First-principles data

DFT-HSE06 gives ZnMoNb₂ (space group P4/mmm) a N(E) within ~0.2 eV of E_F of 0.321 states/eV per atom.
r2SCAN+SOC predicts that MoWC (101̄0) (space group P3̄m1) (5.3-Å-thick slab) has a N(E) within ~0.2 eV of E_F of 0.792 states/eV per atom.
DFT-r2SCAN gives Zr5Mo (space group C2/m) (-1.2% biaxial strain in the (001) plane) a N(E) within ~0.2 eV of E_F of 1.209 states/eV per atom, a strain energy per atom of 3.369 meV/atom and a half-trace of the in-plane stress tensor (compression negative) of -2.080 GPa.
r2SCAN+SOC gives Fr2ZnF5 (space group P4/mmm) (+2% uniaxial strain along [110]) (remark: doubtful: the average over energy may be far from the value at the Fermi level itself, and can even change the other way) a N(E) within ~0.2 eV of E_F of 0.885 states/eV per atom.
r2SCAN-L predicts that TiIn2AlO6 (space group R3) has a N(E) within ~0.2 eV of E_F of 0.449 states/eV per atom, a spin polarization near E_F of 93.88 % and a maximum site-projected spin moment of 0.765 μ_B.
rev-vdW-DF2 gives CoMgGe (space group P4/nmm) ((001) in-plane biaxial strain of +1.5%, no out-of-plane cell relaxation) a N(E) within ~0.2 eV of E_F of 0.713 states/eV per atom, a strain energy per atom of 4.758 meV/atom and a half-trace of the in-plane stress tensor (compression negative) of 3.040 GPa.
DFT-HSE06 gives MgSc3Ni2 (space group P4/mmm) a N(E) within ~0.2 eV of E_F of 0.477 states/eV per atom.
WC predicts that Pd₃S₂ (space group R32) has a N(E) within ~0.2 eV of E_F of 0.356 states/eV per atom.
r2SCAN+rVV10 gives Al₃GaN₃As (space group P3m1) a N(E) within ~0.2 eV of E_F of 0.127 states/eV per atom.
DFT-PBEsol gives Zr₃MgN (space group Pmmm) (-2.4% (100) biaxial strain) a N(E) within ~0.2 eV of E_F of 0.531 states/eV per atom, a strain energy per atom of 17.16 meV/atom and a half-trace of the in-plane stress tensor (compression negative) of -6.506 GPa.
DFT-r2SCAN predicts that SnAu₂Sc (space group I4/mmm) has a N(E) within ~0.2 eV of E_F of 0.347 states/eV per atom, a mean carrier speed at the Fermi energy of 9.121 10⁵ m/s, an intraband plasma frequency ω_p (isotropic average) of 6.285 eV, a ħω_p,ab of 6.282 eV, a Drude ħω_p (c-axis component) of 6.293 eV and an orientationally averaged ρλ figure of merit of 11.86 10⁻¹⁶ Ω m².
rVV10 gives Ni₂MgSb (110) (space group Fm3̄m) (10.8-Å-thick slab) a N(E) within ~0.2 eV of E_F of 0.534 states/eV per atom.
LDA (VWN) gives TiTaW6 (space group Amm2) a N(E) within ~0.2 eV of E_F of 0.569 states/eV per atom.
PBEsol+D3(BJ) predicts that Bi₂GeS (space group I4̄2d) (keeping the Tl₂GeS lattice) has a N(E) within ~0.2 eV of E_F of 0.518 states/eV per atom.
DFT (LDA) predicts that AlZnCu₄TiSc (space group P4/mmm) has a N(E) within ~0.2 eV of E_F of 0.377 states/eV per atom.
r2SCAN+rVV10 predicts that NbMoN2 (space group R-3m) (at 3 GPa) has a N(E) within ~0.2 eV of E_F of 0.663 states/eV per atom and a mean carrier speed at the Fermi energy of 5.305 10⁵ m/s.
DFT-PBEsol predicts that FeVNb (space group Imma) has a N(E) within ~0.2 eV of E_F of 1.299 states/eV per atom, a Hill shear modulus of 71.79 GPa, a modulus of elasticity (Hill average) of 195.3 GPa, an isotropic Poisson ratio (VRH) of 0.360, a longitudinal sound velocity v_l (polycrystalline) of 6.336 km s⁻¹ and a polycrystalline shear wave velocity of 2.959 km s⁻¹.
DFT-r2SCAN gives CaPtAs (space group P-6m2) (on the lattice of LaPtAs) a N(E) within ~0.2 eV of E_F of 0.453 states/eV per atom, a mean carrier speed at the Fermi energy of 6.237 10⁵ m/s, an intraband plasma frequency ω_p (isotropic average) of 4.891 eV, a ħω_p,ab of 5.471 eV, a Drude ħω_p (c-axis component) of 3.450 eV and an orientationally averaged ρλ figure of merit of 14.65 10⁻¹⁶ Ω m².
r2SCAN+SOC gives MoCu (space group Pmma) (on the lattice of MoPt) a N(E) within ~0.2 eV of E_F of 0.743 states/eV per atom and a mean carrier speed at the Fermi energy of 3.894 10⁵ m/s.
DFT-PBEsol gives Al₂In (space group C2/m) a N(E) within ~0.2 eV of E_F of 0.441 states/eV per atom, a mean carrier speed at the Fermi energy of 11.46 10⁵ m/s, a Hill shear modulus of 11.42 GPa, a modulus of elasticity (Hill average) of 32.20 GPa, an isotropic Poisson ratio (VRH) of 0.410 and a longitudinal sound velocity v_l (polycrystalline) of 3.939 km s⁻¹.
DFT-r2SCAN predicts that VTl₂F₆ (space group Fm3̄m) (remark: doubtful: the cells may be in different spin or electronic states, so their differences needn't come from the stated change) has a N(E) within ~0.2 eV of E_F of 0.877 states/eV per atom and a maximum site-projected spin moment of 0.884 μ_B.
HSEsol+SOC gives AlZnLa (100) (space group Imm2) (4.6-Å-thick slab) a N(E) within ~0.2 eV of E_F of 0.895 states/eV per atom.
DFT (LDA) gives NbHfAsP (space group P6₃mc) a N(E) within ~0.2 eV of E_F of 0.438 states/eV per atom.
DFT-r2SCAN predicts that CuPtW (100) (space group P4/nmm) (4.1-Å-thick slab) has a N(E) within ~0.2 eV of E_F of 0.726 states/eV per atom.